Computed values

Within r²SCAN, Ta2Hf2O9 [No. 15] is found to have a net moment per formula unit of 0.00 μB.

Within r²SCAN+rVV10, CdPbI4 [No. 62] is found to have a total magnetic moment per formula unit of 0.00 μB.

Within GGA-PBEsol, Ta3FeNi [Cmme] (remark: another spin order may be lower) is found to have a total magnetic moment of 1.44 μB/formula unit.

V2MnAg2SrO8 [No. 15] was studied in r²SCAN+U (remark: the magnetic order is undecided), where its magnetic moment equals 5.00 μB per formula unit.

Al6Cu6Er [No. 71] was studied in r²SCAN (remark: 4f moments left out), where its magnetic moment equals 0.00 μB/formula unit.

indium beta-alumina (Al11InO17) was studied in HSE, where its magnetic moment equals 0.00 μB per formula unit.

RhMn2 [No. 63] was studied in r²SCAN+rVV10, where its net moment m per formula unit equals 0.00 μ_B.

CsIO4 [No. 125] was studied in r²SCAN, where its magnetic moment per formula unit equals 0.00 μB.

Fe17La2 [No. 166] was studied in r²SCAN, where its total spin moment equals 41.81 μB/formula unit.

Within r²SCAN+rVV10, PbSbO2Cl [No. 63] is found to have a net moment m per formula unit of 0.00 μ_B.

Ba2PF [P4/nmm] was studied in r²SCAN, where its total magnetic moment per formula unit equals 0.00 μB.

Cs2TiTe3 [Cmcm] was studied in GGA-PBE, where its net magnetic moment equals 0.00 μB per formula unit.

Within HSEsol, SnCdLi2Se4 [No. 31] is found to have a total magnetic moment per formula unit of 0.00 μB.

Within PBEsol+U, CuGdOSe [No. 129] (remark: other calculations of this phase find no net moment) is found to have a net magnetic moment of 7.0 μB/formula unit.

Within r²SCAN, Y2Ir6Ga9 [P6/mmm] is found to have a magnetic moment of 0.00 μB per formula unit.

Ag4CsCl7 [No. 71] was studied in r²SCAN+rVV10, where its net magnetic moment equals 0.78 μB/formula unit.

Sr2NbO4 [Cmce] was studied in r²SCAN, where its net magnetic moment equals 0.00 μB per formula unit.

HgCs2Te [No. 225] was studied in r²SCAN+rVV10, where its net moment equals 0.00 μB/formula unit.

Within r²SCAN, Ti8C2N3 [No. 12] is found to have a total magnetic moment per formula unit of 0.00 μB.

V3Rh2PtGa3 [P-62m] was studied in GGA-PBE, where its magnetic moment equals 0.00 μB per formula unit.

Sr2TiSiO6 [C2] was studied in r²SCAN, where its magnetic moment per formula unit equals 0.00 μB.

Within r²SCAN+rVV10, NdSe2 [No. 14] (remark: 4f moments left out) is found to have a total spin moment per formula unit of 0.00 μB.

Mn2BaSb2 [No. 139] was studied in vdW-DF2 (remark: in its own antiferromagnetic order), where its magnetic moment equals 0.00 μB/formula unit.

HgTh2N2Se2 [P-4m2] was studied in HSE, where its magnetic moment equals 0.00 μB/formula unit.